Calculated properties

Calculations on olivine-type CaMgGeO4 with HSE06 yield a lattice contribution to the thermal conductivity at 300 K, maximum over all directions (Boltzmann transport, HSE06) of 6.98 W/mK.

Calculations on Ca2In2O5 [Pnma] with HSE06 yield a lattice contribution to the thermal conductivity at 300 K, maximum over all directions (Boltzmann transport, HSE06) of 4.36 W/mK.

With HSE06, we obtain for ordered Ge0.125Si0.875O2 [Cmmm] (temperature: 300) a lattice contribution to the thermal conductivity at 300 K, maximum over all directions (Boltzmann transport, HSE06) of 79.64 W/mK, an average lattice thermal conductivity without isotope scattering at 300 K from the Boltzmann transport equation using HSE06 of 51.53 W/mK, a τ_4ph⁻¹/τ_tot⁻¹ for heat-carrying phonons at T = 300 K (HSE06, Boltzmann equation) of 2.0 %, a Λ50 at 300 K (phonon BTE, HSE06) of 92.7 nm, a phonon thermal conductivity along a at 300 K from the BTE with HSE06 force constants of 34.59 W/mK and a BTE-calculated LTC along the b axis at 300 K using HSE06 of 36.66 W/mK.

Calculations on ZnBeS2 [P-4m2] (temperature: 300) with HSE06 yield a lattice contribution to the thermal conductivity at 300 K, maximum over all directions (Boltzmann transport, HSE06) of 31.31 W/mK, an average lattice thermal conductivity without isotope scattering at 300 K from the Boltzmann transport equation using HSE06 of 30.62 W/mK, a τ_4ph⁻¹/τ_tot⁻¹ for heat-carrying phonons at T = 300 K (HSE06, Boltzmann equation) of 6.8 %, a Λ50 at 300 K (phonon BTE, HSE06) of 145.9 nm, a phonon thermal conductivity along a at 300 K from the BTE with HSE06 force constants of 31.31 W/mK and a BTE-calculated LTC along the b axis at 300 K using HSE06 of 31.31 W/mK.

With HSE06, we obtain for SrTiN2 [P4/nmm] (temperature: 300) a lattice contribution to the thermal conductivity at 300 K, maximum over all directions (Boltzmann transport, HSE06) of 11.39 W/mK, an average lattice thermal conductivity without isotope scattering at 300 K from the Boltzmann transport equation using HSE06 of 10.73 W/mK, a τ_4ph⁻¹/τ_tot⁻¹ for heat-carrying phonons at T = 300 K (HSE06, Boltzmann equation) of 6.2 %, a Λ50 at 300 K (phonon BTE, HSE06) of 26.2 nm, a phonon thermal conductivity along a at 300 K from the BTE with HSE06 force constants of 11.39 W/mK and a BTE-calculated LTC along the b axis at 300 K using HSE06 of 11.39 W/mK.

Calculations on NaY2Hf4C2N5 [R-3m] (temperature: 300) with HSE06 yield a lattice contribution to the thermal conductivity at 300 K, maximum over all directions (Boltzmann transport, HSE06) of 20.39 W/mK, an average lattice thermal conductivity without isotope scattering at 300 K from the Boltzmann transport equation using HSE06 of 14.90 W/mK, a τ_4ph⁻¹/τ_tot⁻¹ for heat-carrying phonons at T = 300 K (HSE06, Boltzmann equation) of 8.3 %, a Λ50 at 300 K (phonon BTE, HSE06) of 26.4 nm, a phonon thermal conductivity along a at 300 K from the BTE with HSE06 force constants of 20.39 W/mK and a BTE-calculated LTC along the b axis at 300 K using HSE06 of 20.39 W/mK.

Calculations on NiMn(BO3)2 [R-3] (temperature: 300) with HSE06 (remark: without scattering by spins) yield a lattice contribution to the thermal conductivity at 300 K, maximum over all directions (Boltzmann transport, HSE06) of 24.44 W/mK, an average lattice thermal conductivity without isotope scattering at 300 K from the Boltzmann transport equation using HSE06 of 22.54 W/mK, a phonon thermal conductivity along a at 300 K from the BTE with HSE06 force constants of 24.44 W/mK, a BTE-calculated LTC along the b axis at 300 K using HSE06 of 24.44 W/mK and a phonon thermal conductivity along c at 300 K from Boltzmann transport calculations with the HSE06 hybrid functional of 17.26 W/mK.

With HSE06, we obtain for crednerite CuMnO2 (temperature: 300) (remark: without scattering by spins) a lattice contribution to the thermal conductivity at 300 K, maximum over all directions (Boltzmann transport, HSE06) of 33.05 W/mK, an average lattice thermal conductivity without isotope scattering at 300 K from the Boltzmann transport equation using HSE06 of 25.08 W/mK, a phonon thermal conductivity along a at 300 K from the BTE with HSE06 force constants of 9.78 W/mK, a BTE-calculated LTC along the b axis at 300 K using HSE06 of 33.05 W/mK and a phonon thermal conductivity along c at 300 K from Boltzmann transport calculations with the HSE06 hybrid functional of 30.92 W/mK.

Calculations on Ga4SnO8 [C2/m] with HSE06 yield a lattice contribution to the thermal conductivity at 300 K, maximum over all directions (Boltzmann transport, HSE06) of 19.43 W/mK.